When rhombohedral CaYAs2 (R-3m) is calculated with r2SCAN meta-GGA, the modulus of elasticity in shear is 23 GPa and the elastic modulus is 61 GPa.

When monoclinic C6H2CdN2O4 (P2_1/c) is calculated with r²SCAN+rVV10, the electron mass 2° off the c-axis is 3.9 m0, the electron effective mass along b is 7.8 m0 and the me* at 2° from the (100) plane normal is 18 m0.